At the PET-MAD-S 1.6 (machine-learned potential) level, Sc3InS6 (space group Cmc21, orthorhombic) shows a lowest q = 0 optical phonon frequency ν_opt (minus sign if imaginary) of 62.21 cm-1.
At the r2SCAN+rVV10 level, amorphous Si63Ge25Zr12 oxide (remark: a learned potential made the glass; the cells have voids) shows a harmonic cV at 100 K of 0.235 J/(g K), a harmonic cV at 150 K of 0.357 J/(g K), a harmonic cV at 200 K of 0.455 J/(g K), a harmonic cV at 250 K of 0.537 J/(g K), a harmonic cV at 300 K of 0.604 J/(g K) and a harmonic cV at 400 K of 0.704 J/(g K).
At the r2SCAN level, KYO2 (space group R-3m, rhombohedral) shows an ion-clamped dielectric constant of 3.34, an ε0 − ε∞ of 9.80, a refractive index n of 1.83, a birefringence of 0.135, a reflectance in the transparent region below the gap of 0.086 and an electronic polarisability of 6.70 Å³ per formula unit.
According to r2SCAN+U, ZnAl2VO6 (space group C2/c, monoclinic) has an electron effective mass at 2° from the c axis of 2.9 m0, an effective mass of electrons at an angle of 2° to the normal of the (100) plane of 4.7 m0 and a me*[010] of 30 m0.
According to r2SCAN+rVV10, KAuBrCl2 (space group C2/m, monoclinic) has a Br NQCC (absolute value) of 274 MHz, a highest pure quadrupole resonance frequency of bromine of 137 MHz, a Vzz at the Cl nucleus of 26.3 ×10²¹ V/m², a Cl-site field-gradient asymmetry parameter of 0.08, a Cl NQCC (absolute value) of 52.0 MHz and a highest pure quadrupole resonance frequency of chlorine of 26.0 MHz.
According to PBEsol, La3Si2 (space group P4/mbm, tetragonal) has a lowest q = 0 optical phonon frequency ν_opt (minus sign if imaginary) of 23.08 cm-1.
At the HSE06 level, C12H12Eu2O16 (space group P-1, triclinic) shows a calculated direct band gap of 2.83 eV.
According to r2SCAN+rVV10, RbK2AgO (space group P4/mmm, tetragonal) has a mean atomic volume of 30.6 A^3/atom.